With PBEsol+U, we obtain for MgLaNi2P2 (P-3m1) a volume of the unit cell (6 atoms) of 93.48 Å³ and a volume per atom of 15.58 Å³.
With r2SCAN meta-GGA, we obtain for CuAl4 (P4/nmm) a unit cell volume of 475.2 Å³, a number of formula units Z of 6 and a volume per atom of 15.84 Å³.
Calculations on TiSiO4 (P321) with DFT-LDA yield a cell volume (Z = 2) of 203.8 Å³.
Calculations on CdMgGe2O6 (R3) with SevenNet-0+D3(BJ) (machine-learned potential) yield a unit-cell volume (hexagonal axes) of 319.8 Å³ and a number of formula units Z of 3.
Calculations on Rb2Li2STe (P4mm) with vdW-DF-cx yield a volume of the conventional unit cell of 164.8 Å³, a number of formula units Z of 1 and a volume per atom of 27.47 Å³.
With DFT (PBE), we obtain for body-centered cubic Nb a unit cell volume (2 atoms) of 36.18 Å³ and a volume per atom of 18.09 Å³.
With MACE-MPA-0 (machine-learned potential), we obtain for W5N6 (P63/mcm) a cell volume V (Z = 2) of 227.0 Å³.
Calculations on SnHf3O8 (Amm2) with SevenNet-l3i5 (machine-learned potential) yield a conventional cell volume of 276.5 Å³ and a number of formula units Z of 2.